According to PBEsol, Ni7Pt [P4/mmm] has a unit-cell volume of 88.25 Å³ and a number of formula units Z of 1. According to HSE06, LaPtGaSi [Cmcm] has a unit-cell volume of 327.1 Å³ and a number of formula units Z of 4. At the r²SCAN+D3(BJ) level, VPt2Se3Te3 [P31m] shows a unit-cell volume (9 atoms) of 208.9 Å³. According to HSE06, Mg2HgZnS4 [I-42m] has a unit-cell volume of 362.6 Å³ and a number of atoms in the cell of 16. According to HSE06, Li3PS4 [P-43m] has a unit-cell volume of 156.5 Å³ and a number of formula units Z of 1. At the SevenNet-0 (machine-learned potential) level, YScN2 [C2/m] shows a unit-cell volume (16 atoms) of 211.4 Å³. According to LDA, ZrSe2 [P42/nmc] has a unit-cell volume (6 atoms) of 136.7 Å³ and a volume per atom of 22.79 Å³. At the r2SCAN level, YScO3 [R3c] shows a unit-cell volume (hexagonal axes) of 385.0 Å³ and a number of formula units Z of 6. At the r2SCAN level, GaAl3N4 [Pm] shows a unit-cell volume of 85.12 Å³, a number of formula units Z of 1 and a volume per atom of 10.64 Å³. At the PET-OMAD-S (machine-learned potential) level, Sr3PtAl2InGe2 [Amm2] shows a unit-cell volume (Z = 2) of 412.4 Å³ and a volume per atom of 22.91 Å³. According to r²SCAN+U, NaPr2MnTi2O9 [P1] has a unit-cell volume of 703.8 Å³ and a number of formula units Z of 4. At the r²SCAN+rVV10 level, PdV2Se6 [C2/m] shows a unit-cell volume of 365.0 Å³ and a number of formula units Z of 2. At the SevenNet-l3i5 (machine-learned potential) level, HfMo [Cmmm] shows a unit-cell volume (Z = 2) of 73.81 Å³ and a volume per atom of 18.45 Å³. At the WC level, zircon (ZrSiO4) shows a unit-cell volume (24 atoms) of 262.2 Å³. According to PET-OMat-S (machine-learned potential), CoPd2NiGe8 [C2] has a unit-cell volume of 394.6 Å³ and a number of formula units Z of 2. According to r²SCAN+rVV10, Be3P2 [Pmma] has a unit-cell volume (10 atoms) of 131.8 Å³.